Calculated properties

tetragonal Pd₆AuSb (P4/mmm, #123); r2SCAN; number of 4d electrons per palladium atom in filled states 9.4; occupied Pd 4d band centre relative to E_F -2.51 eV; number of 5d electrons per gold atom in filled states 9.7; occupied Au 5d band centre relative to E_F -4.13 eV; number of 5s electrons per antimony atom in filled states 1.6; occupied Sb 5s band centre relative to E_F -10.02 eV
tetragonal RhCuSn₄ (I4/mcm, #140); r2SCAN; number of 4d electrons per rhodium atom in filled states 8.5; occupied Rh 4d band centre relative to E_F -3.13 eV; number of 3d electrons per copper atom in filled states 9.8; occupied Cu 3d band centre relative to E_F -3.24 eV; number of 5s electrons per tin atom in filled states 1.5; occupied Sn 5s band centre relative to E_F -7.51 eV
hexagonal GdYPt₄Sn₂ (P6̄m2, #187); r2SCAN; number of 5d electrons per platinum atom in filled states 9.0; occupied Pt 5d band centre relative to E_F -3.37 eV; number of 5s electrons per tin atom in filled states 1.4; occupied Sn 5s band centre relative to E_F -8.17 eV; number of 5p electrons per tin atom in filled states 2.8; occupied Sn 5p band centre relative to E_F -3.63 eV
Mg2CrB6 (Pbam); r2SCAN; number of 3d electrons per chromium atom in filled states 4.9; occupied Cr 3d band centre relative to E_F -2.83 eV; number of 2p electrons per boron atom in filled states 2.8; occupied B 2p band centre relative to E_F -4.31 eV
SrIn7Sn4 (P-1); r2SCAN; number of 5p electrons per tin atom in filled states 2.6; occupied Sn 5p band centre relative to E_F -2.78 eV
orthorhombic Bi₃InS₆ (Cmc2₁, #36); r²SCAN+rVV10; number of 3p electrons per sulfur atom in filled states 4.7; sulfur 3p band centre (filled states only, valence band top at zero) -2.00 eV
monoclinic Sc₈PtAg₂ (C2/m, #12); r2SCAN; number of 3d electrons per scandium atom in filled states 1.9; occupied Sc 3d band centre relative to E_F -1.38 eV; number of 5d electrons per platinum atom in filled states 8.9; occupied Pt 5d band centre relative to E_F -4.13 eV; number of 4d electrons per silver atom in filled states 9.6; occupied Ag 4d band centre relative to E_F -5.55 eV
orthorhombic KPtPaSe₃ (Cmcm, #63); r²SCAN+rVV10; number of 3p electrons per potassium atom in filled states 6.0; potassium 3p band centre (filled states only, valence band top at zero) -14.46 eV; number of 5d electrons per platinum atom in filled states 8.9; platinum 5d band centre (filled states only, valence band top at zero) -3.00 eV; number of 6d electrons per protactinium atom in filled states 2.9; number of 5f electrons per protactinium atom in filled states 1.7
Ag3AsO4 (P-43n); r2SCAN; number of 4d electrons per silver atom in filled states 9.9; silver 4d band centre (filled states only, valence band top at zero) -2.20 eV; number of 4s electrons per arsenic atom in filled states 0.5; arsenic 4s band centre (filled states only, valence band top at zero) -9.63 eV; number of 4p electrons per arsenic atom in filled states 1.2; arsenic 4p band centre (filled states only, valence band top at zero) -6.08 eV
orthorhombic MgZrGaAl (Pmmm, #47); r2SCAN; number of 3p electrons per aluminum atom in filled states 2.4; occupied Al 3p band centre relative to E_F -3.21 eV
monoclinic La₂Pd₂Cu (C2/m, #12); r2SCAN; number of 3d electrons per copper atom in filled states 9.7; occupied Cu 3d band centre relative to E_F -3.03 eV
C14H16N4S2Si (P-1); r²SCAN+rVV10; number of 2p electrons per carbon atom in filled states 2.8; carbon 2p band centre (filled states only, valence band top at zero) -5.72 eV; number of 3p electrons per sulfur atom in filled states 4.4; sulfur 3p band centre (filled states only, valence band top at zero) -1.67 eV
Bi2Ga2Al2O9 (Pbam); r2SCAN; number of 4p electrons per gallium atom in filled states 0.8; gallium 4p band centre (filled states only, valence band top at zero) -3.44 eV; number of 3p electrons per aluminum atom in filled states 0.6; aluminum 3p band centre (filled states only, valence band top at zero) -3.66 eV; number of 2p electrons per oxygen atom in filled states 5.0; oxygen 2p band centre (filled states only, valence band top at zero) -2.43 eV
trigonal TlRaIO₆ (P312, #149); r2SCAN; number of 6s electrons per thallium atom in filled states 0.8; thallium 6s band centre (filled states only, valence band top at zero) -5.34 eV; number of 6p electrons per thallium atom in filled states 0.7; thallium 6p band centre (filled states only, valence band top at zero) -3.19 eV; number of 5p electrons per iodine atom in filled states 1.5; iodine 5p band centre (filled states only, valence band top at zero) -5.58 eV
trigonal CsAgGa₂I₈ (P3̄, #147); r²SCAN+rVV10; number of 5p electrons per cesium atom in filled states 6.0; cesium 5p band centre (filled states only, valence band top at zero) -7.64 eV; number of 4d electrons per silver atom in filled states 9.9; silver 4d band centre (filled states only, valence band top at zero) -2.69 eV; number of 4s electrons per gallium atom in filled states 1.1; gallium 4s band centre (filled states only, valence band top at zero) -7.08 eV
stannite-type Cu₂CdSnTe₄; r²SCAN+rVV10; number of 5p electrons per tin atom in filled states 2.2; number of 5s electrons per tellurium atom in filled states 1.8; tellurium 5s band centre (filled states only, valence band top at zero) -11.76 eV; number of 5p electrons per tellurium atom in filled states 4.6; tellurium 5p band centre (filled states only, valence band top at zero) -3.22 eV
triclinic Li₂PbCeCl₈ (P1̄, #2); r²SCAN+rVV10; number of 3p electrons per chlorine atom in filled states 5.4; chlorine 3p band centre (filled states only, valence band top at zero) -1.73 eV
cubic ScMgCu₂ (Fm3̄m, #225); r2SCAN; number of 3d electrons per scandium atom in filled states 2.2; occupied Sc 3d band centre relative to E_F -1.83 eV; number of 3d electrons per copper atom in filled states 9.7; occupied Cu 3d band centre relative to E_F -3.20 eV
La4Zn3Ge (P4/mmm); r2SCAN; number of 5d electrons per lanthanum atom in filled states 2.5; occupied La 5d band centre relative to E_F -1.69 eV; number of 4f electrons per lanthanum atom in filled states 0.2; occupied La 4f band centre relative to E_F -0.99 eV; number of 3d electrons per zinc atom in filled states 9.9; occupied Zn 3d band centre relative to E_F -7.18 eV
rhombohedral CaY₂Ir₉ (R3̄m, #166); r2SCAN; number of 4d electrons per yttrium atom in filled states 2.1; occupied Y 4d band centre relative to E_F -2.74 eV; number of 5d electrons per iridium atom in filled states 7.9; occupied Ir 5d band centre relative to E_F -3.11 eV
MnRhSnO6 (P42nm); r²SCAN+U; number of 3d electrons per manganese atom in filled states 4.8; manganese 3d band centre (filled states only, valence band top at zero) -4.91 eV; number of 4d electrons per rhodium atom in filled states 6.9; rhodium 4d band centre (filled states only, valence band top at zero) -3.52 eV; number of 5s electrons per tin atom in filled states 0.6; tin 5s band centre (filled states only, valence band top at zero) -7.51 eV
La3NpP2N8 (P-3m1); r2SCAN; number of 5d electrons per lanthanum atom in filled states 1.3; lanthanum 5d band centre (filled states only, valence band top at zero) -3.51 eV; number of 4f electrons per lanthanum atom in filled states 0.2; lanthanum 4f band centre (filled states only, valence band top at zero) -2.50 eV; number of 6d electrons per neptunium atom in filled states 1.9; neptunium 6d band centre (filled states only, valence band top at zero) -5.02 eV
monoclinic In₃NpBr₇ (Cm, #8); r²SCAN+U; number of 4p electrons per bromine atom in filled states 5.3; bromine 4p band centre (filled states only, valence band top at zero) -2.43 eV
Ti4AuZnN2 (P-6m2); r2SCAN; number of 2p electrons per nitrogen atom in filled states 4.1; occupied N 2p band centre relative to E_F -5.59 eV